DFT results

We ran r²SCAN on Rb2TiO3 (Cmce) and found that its Fröhlich polaron constant α of conduction electrons is 7.73 and its average LO phonon energy is 38 meV.

We ran GGA-PBEsol on Zn3HgS4 (Cmmm) and found that its mean atomic volume is 17.1 Å³/atom.

We ran r²SCAN on weberite-type Sm3TaO7 (C222_1) and found that its NLO coefficient d_powder is 0.14 pm/V, its d_max for E(2ω) ∥ E(ω) is 0.19 pm/V and its nonlinear optical Miller delta δM is 0.004 pm/V.

When TlTaCl6 (C2/c) is calculated with r²SCAN+rVV10, the average Bader volume of Tl is 30.5 Å³, the average Bader volume of Ta is 10.7 Å³ and the average Bader volume of Cl is 27.6 Å³.